DFT results

r²SCAN gives Gd2O2Se in P-3m1 (for T = 300 K) a cubic forces at classical thermal displacements percent of harmonic of 15, a four phonon percent of heat carrying phonons scattering of 5 and a tunnelling percent of conductivity of 1. r2SCAN+U predicts that YCrIrO6 in P-31c (at 300 K) has a cubic forces at classical thermal displacements percent of harmonic of 16, a four phonon percent of heat carrying phonons scattering of 3 and a tunnelling percent of conductivity of 3.